{"formula": "beta-manganese monoselenide", "xc": "r2SCAN", "mean Mn spin magnetic moment including the spin polarization it induces [μ_B]": 4.81}
{"formula": "Cs2RuBr2F4", "sg": "Fmmm", "xc": "r2SCAN+rVV10", "mean Ru spin magnetic moment including the spin polarization it induces [μ_B]": 2}
{"formula": "CuCo5O8", "sg": "R-3m", "xc": "r2SCAN", "mean Cu spin magnetic moment including the spin polarization it induces [μ_B]": 1.65}
{"formula": "FeAsO4", "sg": "P6422", "xc": "r2SCAN+U", "mean Fe spin magnetic moment including the spin polarization it induces [μ_B]": 5}
{"formula": "MgNiPdF6", "sg": "P42nm", "xc": "r2SCAN+U", "mean Ni spin magnetic moment including the spin polarization it induces [μ_B]": 2, "mean Pd spin magnetic moment including the spin polarization it induces [μ_B]": 2}
{"formula": "Fe₂La₂Si₂N", "sg": "C2/m", "xc": "r2SCAN", "mean Fe spin magnetic moment including the spin polarization it induces [μ_B]": 2.07}
{"formula": "TiCoF₆", "sg": "C2/m", "xc": "r2SCAN+U", "mean Co spin magnetic moment including the spin polarization it induces [μ_B]": 3}
{"formula": "NdCrO3", "sg": "Pnma", "xc": "r2SCAN", "mean Cr spin magnetic moment including the spin polarization it induces [μ_B]": 2.93}